DFT results

Gd3MnAlS7 [P63] by r²SCAN => splitting between the top valence band and the next same-spin band 0.00 eV
La₃Rh₃Si₂ [Pnma] by r²SCAN => G-modulus 28 GPa, tensile modulus 74 GPa
trifluorophenylboronic acid [P1̄] by r2SCAN+rVV10 => energy above the hull (EAH) 377 meV/atom, cohesive energy 5.22 eV per atom, ρ_calc 1.83 g/cc
LuWO4 [P2/c], transition: Néel by HSE06 fit to orders => paramagnetic Curie temperature θp by energy-mapping analysis with HSE06 -24 K
RaCd2As2 [P-3m1] by PET-MAD-S 1.6 (machine-learned potential) => ΔEf -0.7 eV per atom
amorphous Hf60Mg23Ti12Si5 oxide by r2SCAN+rVV10 (remark: a learned potential made the glass; this method failed its lab check; its conductivities tend to be low) => Allen-Feldman thermal conductivity at room temperature 0.852 W/(m K), thermal diffusivity coefficient at room temperature 0.331 mm²/s
Zn₃Zr [P6₃/mmc] by r²SCAN => G-modulus 42.8 GPa, tensile modulus 114 GPa, Poisson's ratio 0.33, ρ_calc 7.45 g/cc, inverse volume compressibility 112 GPa, A^U 0.63
AgMg₂Pd [Fm3̄m] by BLYP => DOS near EF (about ±0.2 eV) 0.338 states/eV per atom, Fermi velocity averaged over the Fermi surface 11.08 10⁵ m/s
Ac₄O₄Se₄Ti [C2/m] by r²SCAN => effective mass of electrons along the crystallographic b axis 0.33 m_0, electron eff. mass (12° off the (100) normal) 26 m_0
CuLi₂P [P6₃/mmc] by r²SCAN => interband ε2 at 0.5 eV 0.37, interband ε2 at 0.75 eV 0.06, interband ε2 at 1 eV 0.00, interband ε2 at 1.25 eV 0.00, interband ε2 at 1.5 eV 0.15, interband ε2 at 2 eV 3.0
Hg2NbBr5 [I4mm] by r2SCAN+rVV10 => Vzz(Nb) 18.2 ×10²¹ V/m², asymmetry parameter of the electric field gradient at Nb 0.00, magnitude of the Nb quadrupole coupling constant 141 MHz, highest-frequency Nb NQR line 23.4 MHz
LaAuO3 [P21/m] by r²SCAN => gravimetric heat capacity at constant volume (298 K) 0.262 J/g·K
CaIrZnAl [C2/m] by r²SCAN => Ca 3d contribution to N(EF) in states per eV per Ca atom 0.37, Ir 5d contribution to N(EF) in states per eV per Ir atom 0.41, Zn 3d contribution to N(EF) in states per eV per Zn atom 0.012, Al 3p contribution to N(EF) in states per eV per Al atom 0.59
ErNaS₂ [R3̄m], P replacing S by r2SCAN with HSE06 band edges => photoluminescence linewidth at room temperature for recombination of a conduction-band electron with the defect in charge state 0 0.40 eV
Ag₂BaS₂Se₂Si [C2] by r2SCAN+rVV10 => B0 45 GPa
CsKS₃Zr [C2/c], missing S atom, site 4e at 0 0.79 0.25, in the growth that favours it most by r2SCAN+rVV10 with HSE06 band edges (remark: further charges may be stable) => defect formation energy of the +2 charge state for EF at the valence band edge -2.65 eV, defect formation energy of the +1 charge state for EF at the valence band edge -0.98 eV, defect formation energy of the 0 charge state for EF at the valence band edge 1.37 eV